{"formula": "CaPt₅", "sg": "P6/mmm", "xc": "GGA-PBEsol", "cell volume V (Z = 1) [Å³]": 106.9, "volume per atom [Å³]": 17.82}
{"formula": "AlAuTa", "sg": "I4mm", "xc": "GGA-PBEsol", "cell volume V [Å³]": 97.55, "number of atoms in the cell": 6}
{"formula": "In4PAs3", "sg": "P-4m2", "xc": "GFN1-xTB (tight binding)", "cell volume V [Å³]": 221.4, "number of formula units Z": 1}
{"formula": "Hf₃O₈Ti", "sg": "Cmmm", "xc": "AM05+U", "cell volume V [Å³]": 246.3, "number of atoms in the cell": 24}
{"formula": "CoF₃", "sg": "Cmmm", "xc": "r2SCAN+U", "cell volume V [Å³]": 109.8, "number of atoms in the cell": 8, "volume per atom [Å³]": 13.72}
{"formula": "TaTi", "sg": "Cmmm", "xc": "SevenNet-0 (machine-learned potential)", "cell volume V (Z = 2) [Å³]": 70.89, "volume per atom [Å³]": 17.72}
{"formula": "BPH4", "sg": "Pmn21", "xc": "r2SCAN+rVV10", "cell volume V [Å³]": 123.8, "number of formula units Z": 2}
{"formula": "SnZnSe2", "sg": "I-42d", "xc": "PBEsol0", "cell volume V (16 atoms) [Å³]": 395.1}